Formula	Space group	Case	Theory	Remark	Result
rhombohedral AuInS2	R-3m	calculated at 300 K	r2SCAN	-	heat-carrier mean free path (median) 87 nm; thermal-conductivity-weighted median phonon group velocity 2.1 km/s; median phonon lifetime (heat-carrying modes) 48 ps
orthorhombic Al2SeTe2	Imm2	-	r2SCAN	-	theoretical band-gap energy 2.37 eV
tetragonal Hf3O8Zr	I-42m	conduction electrons	r²SCAN with spin–orbit coupling	-	maximum S²σ/τ at 300 K 16 ×10¹⁰ W/(m K² s); maximum S²σ/τ at 600 K 30 ×10¹⁰ W/(m K² s); maximum S²σ/τ at 900 K 36 ×10¹⁰ W/(m K² s)
rhombohedral Mg4NiPd3	R-3m	-	r2SCAN	-	absorption cross section per unit volume of a small sphere in water from 400 to 700 nm 27 μm²/μm³; absorption cross section per unit volume of a small sphere in water from 700 to 1350 nm 4.5 μm²/μm³
tetragonal AgIn2PSe2	I-4m2	P-on-Se antisite	HSE06	-	(0/−) acceptor level above the valence band 0.63 eV; (0/−) acceptor level below the conduction band 0.22 eV
orthorhombic Cs2O3Rh	Cmcm	-	r²SCAN+rVV10	-	density-of-states mass of conduction electrons 27 m₀; 300 K effective density of conduction-band states NC 3.5e+21 cm⁻³; CB1–CB2 separation within the CBM spin channel 0.45 eV; mh 28 m₀; mh* (DOS) 16 m₀; effective density of states for holes at T = 300 K 1.6e+21 cm⁻³
c-Si	-	C interstitial paired with a substitutional Bi dopant	HSE06	the host may rearrange around Bi_Si–C_i(-1)	E_bind ((Bi_Si–C_i)⁻ from Bi_Si⁰ + C_i⁻, isolated defects minus complex) 1.14 eV
rhombohedral AgAl2GaSc4	R-3m	-	r2SCAN	-	nearest-neighbour Sc–Al distance 2.90 Å; nearest-neighbour Sc–Ga distance 2.90 Å; nearest-neighbour Sc–Ag distance 2.95 Å
MgPd3Pt2	P21/m	-	r2SCAN	-	nearest-neighbour Mg–Pd distance 2.73 Å; nearest-neighbour Mg–Pt distance 2.73 Å; nearest-neighbour Pd–Pt distance 2.74 Å
tetragonal Ni2Si2Y	I4/mmm	under biaxial strain of -2% in the (110) plane	OFR2	-	electronic DOS in a window of about ±0.2 eV centered on the Fermi energy 0.575 states/eV per atom; energy relative to the unstrained structure 9.136 meV/atom; mean in-plane stress (negative in compression) -4.789 GPa
chalcopyrite As2CdSn	-	(110) face	r²SCAN+rVV10	-	E_surf 0.68 J/m²
monoclinic F7VY	P21/c	-	r²SCAN+U	-	yttrium 4d occupation number per atom 0.9; centroid of the occupied Y 4d PDOS (E_VBM = 0) -4.60 eV; vanadium 3d occupation number per atom 2.7; centroid of the occupied V 3d PDOS (E_VBM = 0) -4.17 eV; fluorine 2p occupation number per atom 5.5; centroid of the occupied F 2p PDOS (E_VBM = 0) -3.95 eV